{"formula": "tetragonal Mn3Ge5", "sg": "P-4n2", "xc": "r²SCAN", "largest atomic magnetic moment [μ_B]": 2.94, "μ_0M_s [T]": 0.00, "abs((N_↑ − N_↓)/(N_↑ + N_↓)) at EF [%]": 3, "ferromagnetic stabilization energy relative to the lowest competing magnetic order [meV per magnetic atom]": -123}